r2SCAN+rVV10 gives C$_{20}$H$_{13}$Cl$_2$N$_3$ (P$\bar{1}$) a hole mass m$_h$ at 17 degrees from [101] of 1.1 m_e, a hole mass m$_h$ at 24 degrees from [10$\bar{1}$] of 12 m_e and a m$_h$* (4° from b*) of 41 m_e.
r2SCAN+U predicts that TlCdCrF$_6$ (Imma) has a hole effective mass along c of 5.7 m_e, a hole effective mass along the b axis of 6.4 m_e and a hole effective mass along [100] of 11 m_e.
r2SCAN predicts that NaBC (P$\bar{6}$m2) has a m$_h$* (ab plane) of 0.29 m_e and a hole effective mass along c of 0.96 m_e.
r2SCAN gives Zn$_2$Sn$_3$O$_8$ (P6$_3$mc) a m$_h$* (ab plane) of 12 m_e and a hole effective mass along c of 5.7 m_e.
r2SCAN+U+rVV10 predicts that GaTiI4 (C2/m) has a hole effective mass m$_h$* at 3° from [001] of 0.22 m_e, a hole effective mass along the b axis of 0.37 m_e and an effective hole mass along a direction tilted 3° from the normal to the b–c plane of 1.2 m_e.
r2SCAN gives CsK3Mg2Sn2 (Pm) a hole mass m$_h$ at 14 degrees from [10$\bar{1}$] of 0.81 m_e, a hole effective mass along the b axis of 2.2 m_e and a hole mass m$_h$ at 17 degrees from [101] of 5.4 m_e.
r2SCAN predicts that CaSeF$_6$ (R$\bar{3}$) has a m$_h$* (ab plane) of 4.0 m_e and a hole effective mass along c of 3.1 m_e.
r2SCAN+rVV10 gives SrCa$_5$Se$_6$ (C2/m) a hole effective mass along the b axis of 0.76 m_e and a hole effective mass perpendicular to that direction of 0.77 m_e.
r2SCAN+rVV10 gives CsMgInAs2 (C2/m) a hole eff. mass (2° from a) of 0.60 m_e, a hole effective mass along the b axis of 0.88 m_e and a hole mass 2° off the ab-plane normal of 6.0 m_e.
r2SCAN+rVV10 predicts that In$_2$P$_2$S$_6$ (Pc) has a hole mass 11° off the ab-plane normal of 0.54 m_e, a hole effective mass along the b axis of 2.2 m_e and a hole eff. mass (11° from a) of 3.2 m_e.
r2SCAN predicts that Rb2NaSc3F12 (R-3m, #166) has a m$_h$* (ab plane) of 18 m_e and a hole effective mass along c of 3.7 m_e.
r2SCAN+U+rVV10 predicts that nickel(III) chloride (NiCl$_3$) (P312) has a m$_h$* (ab plane) of 4.8 m_e.
r2SCAN+U predicts that K$_2$Ni$_3$F$_8$ (C2/m) has a hole effective mass m$_h$* at 3° from [001] of 6.3 m_e, a hole effective mass along the b axis of 12 m_e and an effective hole mass along a direction tilted 3° from the normal to the b–c plane of 35 m_e.
r2SCAN+rVV10 predicts that Zn2Sn2Sb3As (C2) has a hole eff. mass (19° from a) of 0.13 m_e, a hole effective mass along the b axis of 0.27 m_e and a hole mass 19° off the ab-plane normal of 0.86 m_e.
r2SCAN gives CaIrVO$_6$ (C2/c) a hole effective mass along the b axis of 2.7 m_e, a hole mass m$_h$ at 30 degrees from [101] of 5.9 m_e and a hole mass m$_h$ at 9 degrees from [10$\bar{1}$] of 13 m_e.
r2SCAN predicts that dineodymium trisulfide (Nd$_2$S$_3$) (Pnma) has a hole effective mass along [100] of 0.71 m_e, a hole effective mass along c of 0.78 m_e and a hole effective mass along the b axis of 1.3 m_e.
r2SCAN+U gives LaCrO4 (P21/c) a hole eff. mass (4° from a) of 5.6 m_e, a hole effective mass along the b axis of 15 m_e and a hole mass 4° off the ab-plane normal of 16 m_e.
r2SCAN gives MgGeB2O6 (C2/c) a hole eff. mass (12° from a) of 1.7 m_e, a hole effective mass along the b axis of 2.8 m_e and a hole mass 12° off the ab-plane normal of 6.2 m_e.
r2SCAN+rVV10 gives dipotassium tetrabromopalladate (K$_2$PdBr$_4$) (P4/mmm) a m$_h$* (ab plane) of 9.9 m_e and a hole effective mass along c of 1.7 m_e.
r2SCAN+U predicts that inverse trirutile Cr$_2$TeO$_6$ has a m$_h$* (ab plane) of 3.8 m_e and a hole effective mass along c of 21 m_e.
r2SCAN+rVV10 gives Tl$_3$USn$_2$S$_6$ (C2/m) a hole effective mass along the b axis of 0.78 m_e, a hole mass m$_h$ at 14 degrees from [10$\bar{1}$] of 0.86 m_e and a hole mass m$_h$ at 11 degrees from [101] of 3.5 m_e.
r2SCAN+rVV10 predicts that PbYSbI2 (P3m1) has a m$_h$* (ab plane) of 0.57 m_e and a hole effective mass along c of 0.41 m_e.
r2SCAN predicts that LaMg$_2$H$_7$ (P4$_1$2$_1$2) has a m$_h$* (ab plane) of 2.2 m_e and a hole effective mass along c of 0.73 m_e.
r2SCAN predicts that CaNb2O4 (Pbcm) has a hole effective mass along [100] of 0.61 m_e, a hole effective mass along c of 0.64 m_e and a hole effective mass along the b axis of 0.98 m_e.